{"compound": "LiAgPa2S6", "space_group": "R3, no. 146", "method": "DFT-r2SCAN", "E above hull [meV/atom]": 36, "cohesive energy [eV/atom]": 4.97, "crystallographic density D_x [g/cm^3]": 5.48, "E_form (SOC) [eV/atom]": -1.484}
{"compound": "CuScSnSe2S", "space_group": "Cmcm", "method": "DFT-r2SCAN", "E above hull [meV/atom]": 61, "cohesive energy [eV/atom]": 4.22, "crystallographic density D_x [g/cm^3]": 5.53, "E_form (SOC) [eV/atom]": -1.020}